Q: What does r²SCAN+rVV10 give for Cs2BaTa6O3Br15 (P-31c)?
A: The field gradient Vzz (Cs) is 1.51 ×10²¹ V/m², the field gradient's asymmetry (Cs) is 0.00, the quadrupole coupling size (Cs) is 0.125 MHz, the highest NQR line (Cs) is 0.027 MHz, the field gradient Vzz (Ba) is 6.79 ×10²¹ V/m² and the field gradient's asymmetry (Ba) is 0.00.

Q: What does r2SCAN give for Ca3Pt8Ga (R3m)?
A: The states at Fermi level with spin-orbit coupling is 0.44 per eV per atom.

Q: What does HSE06+D3(BJ) give for ordered Hf0.5Ti0.5Se2 (P2/m) ((100) biaxial strain, ε = -2%)?
A: The density of states within about 0.2 eV of the Fermi level is 0.071 states/eV per atom, the energy relative to the unstrained cell is 9.067 meV/atom and the mean in-plane stress, positive in tension is -3.265 GPa.

Task: estimate the r²SCAN + spin-orbit coupling result for Rb4H2BrCl (P2/m).
Answer: valence spin splitting 0.00 meV, valence spin splitting coefficient α 0.00 eV Å, conduction spin splitting 0.00 meV and conduction spin splitting coefficient α 0.00 eV Å

Task: estimate the r²SCAN+rVV10 result for ordered Ba0.5Sr0.5As (Cm).
Answer: nearest neighbours (As–As) 2.50 Å, nearest neighbours (Ba–As) 3.15 Å and nearest neighbours (Sr–As) 3.15 Å

Q: What does r2SCAN give for ordered LiGa0.25Al0.75O2 (R-3m)?
A: The electrons per atom (filled shells, Ga 4s) is 0.5, the band centre from the valence band top (filled shells, Ga 4s) is -5.44 eV, the electrons per atom (filled shells, Ga 4p) is 0.8, the band centre from the valence band top (filled shells, Ga 4p) is -3.50 eV, the electrons per atom (filled shells, Al 3p) is 0.7 and the band centre from the valence band top (filled shells, Al 3p) is -3.40 eV.

Task: estimate the HSE06 + spin-orbit coupling result for n-type conduction in Ba3SiO (Imma).
Answer: Seebeck coefficient at 900 K (doping 1e+18 per cm³) -40 μV/K, Seebeck coefficient at 900 K (doping 1e+19 per cm³) -223 μV/K and Seebeck coefficient at 900 K (doping 1e+20 per cm³) -206 μV/K

Task: estimate the r2SCAN result for Ti2VCuN (P4/mmm).
Answer: field gradient Vzz (Ti) -8.27 ×10²¹ V/m², field gradient's asymmetry (Ti) 0.06, quadrupole coupling size (Ti) 49.4 MHz, highest NQR line (Ti) 10.6 MHz, field gradient Vzz (V) -9.53 ×10²¹ V/m² and field gradient's asymmetry (V) 0.00